r²SCAN predicts that WMg₂N₃ (No. 15) has a first-neighbor distance r(W–N) of 1.89 Å and a first-neighbor distance r(Mg–N) of 2.10 Å.

r²SCAN predicts that Al₁₀Sr₇ (No. 166) has a DOS at E_F of 0.32 per eV per atom.